Computed values

Compound; Theory; Remark; Vibrational entropy at 300 K [k_B per atom]; Zero-point energy per atom [meV/atom]
glassy silicon-carbon-nitrogen-hydrogen (17 at.% Si, 64 at.% C, 5 at.% N and 14 at.% H, 2.744 g/cm3); r2SCAN+rVV10; "a learned potential made the glass; the glass is under strong stress"; 0.779; 166
amorphous Hf42Ti24Si19Al15 oxide; r2SCAN+rVV10; a learned potential made the glass; 2.09; 79.9
amorphous Ga20Ge16S50Se14; r2SCAN+rVV10; a learned potential made the glass; 3.86; 38.9
melt-quenched amorphous Co0.6Zr0.12Mo0.08Si0.2; r2SCAN; a learned potential made the glass; 3.48; 39.2
glassy silicon aluminum boron barium oxynitride (Al/(Si+Al+B+Ba) = 0.23, B/(Si+Al+B+Ba) = 0.12, Ba/(Si+Al+B+Ba) = 0.08, N/(N+O) = 0.48); r2SCAN+rVV10; a learned potential made the glass; 1.59; 103
amorphous Al90Sc10 oxynitride with 27% N; r2SCAN+rVV10; a learned potential made the glass; 1.56; 90.2
glassy Ge0.23Sb0.37Te0.4; r2SCAN+rVV10; a learned potential made the glass; 5.69; 19.6
glassy C (3.4 g/cm3); r2SCAN+rVV10; "a learned potential made the glass; the glass is under strong stress"; 0.352; 178